Simulation summary

BiPr in P4/mmm, no. 123 by r2SCAN+rVV10 (remark: elastically unstable) => elastic stiffness C11 116 GPa, elastic stiffness C12 32.4 GPa, elastic stiffness C13 32.0 GPa, elastic stiffness C33 119 GPa, elastic stiffness C44 -6.5 GPa, elastic stiffness C66 36.8 GPa
Pt2PdGa in Fmmm by DFT (r2SCAN) => elastic stiffness C44 59.4 GPa, elastic stiffness C55 83.9 GPa, elastic stiffness C66 83.3 GPa
IrY2B6 in Pbam, no. 55 by DFT (r2SCAN) => elastic stiffness C11 414 GPa, elastic stiffness C12 75.3 GPa, elastic stiffness C13 124 GPa, elastic stiffness C22 481 GPa, elastic stiffness C23 93.4 GPa, elastic stiffness C33 386 GPa
C20H40CoN4O12 in P-1, no. 2 by r2SCAN+rVV10 => elastic stiffness C44 3.0 GPa, elastic stiffness C55 5.7 GPa, elastic stiffness C66 3.4 GPa, elastic stiffness C14 2.1 GPa, elastic stiffness C15 0.8 GPa, elastic stiffness C16 -0.3 GPa
ZnRhNb2 in Pmmm, no. 47 by DFT (r2SCAN) => elastic stiffness C11 325 GPa, elastic stiffness C12 139 GPa, elastic stiffness C13 104 GPa, elastic stiffness C22 292 GPa, elastic stiffness C23 154 GPa, elastic stiffness C33 318 GPa
RhSrSi2 in Cmcm, no. 63 by DFT (r2SCAN) => elastic stiffness C44 33.3 GPa, elastic stiffness C55 62.1 GPa, elastic stiffness C66 0.6 GPa
Sn2SrP2 in P-3m1, no. 164 by r2SCAN+rVV10 => elastic stiffness C11 87.7 GPa, elastic stiffness C12 26.8 GPa, elastic stiffness C13 15.5 GPa, elastic stiffness C33 44.7 GPa, elastic stiffness C44 18.5 GPa, elastic stiffness C14 4.2 GPa
NiCaP2O7 in P2_1/c, no. 14 by r2SCAN+U => elastic stiffness C46 -20.7 GPa
FeSi2O6 in C2/c, no. 15 by r2SCAN+U+rVV10 => elastic stiffness C11 180 GPa, elastic stiffness C12 48.8 GPa, elastic stiffness C13 4.9 GPa, elastic stiffness C22 183 GPa, elastic stiffness C23 -1.3 GPa, elastic stiffness C33 60.0 GPa
MoGa2InO6 in C2/c, no. 15 by r2SCAN+U => elastic stiffness C46 8.8 GPa
La3Pd4Ge2 in C2/m by DFT (r2SCAN) => elastic stiffness C46 -2.3 GPa
Cr2VTe4 in C2/m by DFT (r2SCAN) => elastic stiffness C46 4.6 GPa